DFT results

When CaI₂ (space group P3̄m1) is calculated with r²SCAN+rVV10, the incompressibility is 14 GPa.
When Ti₂W (space group I4/mmm) is calculated with DFT (r2SCAN), the occupation n_3d per Ti atom is 2.9, the DOS-weighted average of E − EF over occupied Ti 3d states is -1.40 eV, the occupation n_5d per W atom is 5.2 and the DOS-weighted average of E − EF over occupied W 5d states is -1.78 eV.
We ran r²SCAN+rVV10 on a Ni (111) coating on Zr-terminated orthorhombic perovskite-type SrZrO₃ (010) and found that its interfacial separation is 1.84 Å.
When Mg(HSeO3)2 (space group P21/c) (at 300 K) is calculated with DFT (r2SCAN), the phonon thermal conductivity is 3.1 W/(m K), the κ_lat without phonon-isotope scattering is 3.1 W/(m K), the lattice thermal conductivity at a crystallite size of 100 nm is 2.4 W/(m K), the lattice heat diffusivity is 1.4 mm²/s, the isochoric heat capacity Cv is 2.21 MJ/(m³ K) and the heat-capacity-weighted anharmonic linewidth-to-frequency ratio in percent is 3.2.
We ran MS-PBEl on V₂Al₃ (space group C2/m) and found that its heat of formation is -0.25 eV atom⁻¹.
We ran DFT (r2SCAN) on ordered SrAg₃Ga₀.₅Al₀.₅ (space group C2/m) and found that its width of the photon-energy range with hyperbolic dispersion is 0.00 eV and its avg. Im ε_inter for λ from 800 to 2500 nm is 47.
When Na₂SnO₃ (space group C2/c) is calculated with DFT (r2SCAN), the VB1–VB2 splitting is 0.00 eV.
When MnInGaO4 (space group Imma) (at 600 K) is calculated with r²SCAN+U, the size of cubic forces relative to harmonic forces in per cent for classical thermal motion is 26, the percent 4-phonon contribution to τ⁻¹ of heat-carrying phonons is 9 and the percentage contribution of tunneling to thermal conductivity is 6.
We ran hybrid DFT (HSE06) on Cs₂TeO₄ (space group Pnma) and found that its calculated smallest direct gap is 4.94 eV and its calculated Eg (with SOC) is 4.94 eV.
We ran r²SCAN + SOC on Cd(HF)(AsF₆)₂ (space group P2₁/c) and found that its spin splitting of the valence band is 0.00 meV, its valence-band spin-splitting constant is 0.00 eV Å, its conduction-band spin splitting is 0.00 meV and its SOC-induced spin-splitting parameter α (conduction band) is 0.00 eV Å.
We ran r²SCAN+SOC on Mo₂Ir (space group I4/mmm) and found that its ab-plane ρ × λ is 8.509 10⁻¹⁶ Ω m² and its (ρλ)_c is 15.68 10⁻¹⁶ Ω m².
We ran DFT (r2SCAN) on MgIn₂Ga₉ (space group P4/mmm) and found that its ε2^inter(3 eV) is 6.8 and its ε2^inter(5 eV) is 1.7.
We ran DFT (r2SCAN) on Y₃Zn₄Ga₂ (space group C2/m) (remark: metallic, and in good metals electrons carry most of the heat) and found that its B/G ratio is 1.43, its longitudinal wave speed cL is 4.96 km s⁻¹, its transverse elastic wave velocity vt is 2.98 km s⁻¹, its average sound speed v_avg is 3.30 km s⁻¹, its TD is 362 K and its minimum lattice thermal conductivity is 0.82 W/(m K).
When La2Pd6Au (space group P-3m1) is calculated with DFT (r2SCAN), the asymmetry parameter of the electric field gradient at La is 0.00, the Pd-site Vzz is 10.4 ×10²¹ V/m² and the asymmetry parameter of the electric field gradient at Pd is 1.
We ran a hydrogen-like model (on r²SCAN+rVV10's band mass) on an interstitial hydrogen atom (Hᵢ) in ordered Hg₀.₅Cd₀.₅Te (space group R3m) (remark: a hydrogen-like estimate) and found that its deepest defect level measured from the nearest band edge is 0.00 eV and its EC − ED is 0.00 eV.
When Mg₂PdSn (space group P4/mmm) is calculated with DFT (r2SCAN), the Fermi-level density of states is 0.30 per eV per atom.